When SrFe(SeO₄)₂ [P1̄] is calculated with r2SCAN+U, the B/G is 1.98, the compressional wave velocity is 4.66 km s⁻¹, the transverse acoustic velocity is 2.56 km s⁻¹, the vm is 2.86 km s⁻¹, the Debye temperature is 362 K and the minimum lattice thermal conductivity is 0.98 W/m·K. When C₁₂H₈Cl₂N₂Pb [C2/c] is calculated with r2SCAN+rVV10, the B/G is 3.01, the compressional wave velocity is 2.73 km s⁻¹, the transverse acoustic velocity is 1.31 km s⁻¹, the vm is 1.47 km s⁻¹, the Debye temperature is 190 K and the minimum lattice thermal conductivity is 0.56 W/m·K. We ran r2SCAN meta-GGA on β-cadmium monouranate and found that its B/G is 3.00, its compressional wave velocity is 4.89 km s⁻¹, its transverse acoustic velocity is 2.35 km s⁻¹, its vm is 2.64 km s⁻¹, its Debye temperature is 324 K and its minimum lattice thermal conductivity is 0.91 W/m·K. When PdPtAl₃ [P3m1] is calculated with r2SCAN meta-GGA (remark: metallic, and in good metals electrons carry most of the heat), the B/G is 1.93, the compressional wave velocity is 5.72 km s⁻¹, the transverse acoustic velocity is 3.17 km s⁻¹, the vm is 3.53 km s⁻¹, the Debye temperature is 418 K and the minimum lattice thermal conductivity is 1.1 W/m·K. We ran r2SCAN meta-GGA on Mg3Pt2Al [Fd-3m] (remark: metallic, and in good metals electrons carry most of the heat) and found that its B/G is 2.00, its compressional wave velocity is 4.79 km s⁻¹, its transverse acoustic velocity is 2.63 km s⁻¹, its vm is 2.93 km s⁻¹, its Debye temperature is 338 K and its minimum lattice thermal conductivity is 0.84 W/m·K. We ran r2SCAN+rVV10 on C₉H₆O₂ [P1̄] and found that its B/G is 2.33, its compressional wave velocity is 3.84 km s⁻¹, its transverse acoustic velocity is 2.01 km s⁻¹, its vm is 2.24 km s⁻¹, its Debye temperature is 313 K and its minimum lattice thermal conductivity is 0.96 W/m·K. We ran r2SCAN meta-GGA on Sc₂TaN₃ [Pnma] (remark: metallic, and in good metals electrons carry most of the heat) and found that its B/G is 1.40, its compressional wave velocity is 8.03 km s⁻¹, its transverse acoustic velocity is 4.86 km s⁻¹, its vm is 5.37 km s⁻¹, its Debye temperature is 721 K and its minimum lattice thermal conductivity is 2.0 W/m·K. We ran r2SCAN meta-GGA on Hf4NiZn3 [P4/mmm] (remark: metallic, and in good metals electrons carry most of the heat) and found that its B/G is 2.68, its compressional wave velocity is 4.08 km s⁻¹, its transverse acoustic velocity is 2.04 km s⁻¹, its vm is 2.28 km s⁻¹, its Debye temperature is 263 K and its minimum lattice thermal conductivity is 0.68 W/m·K.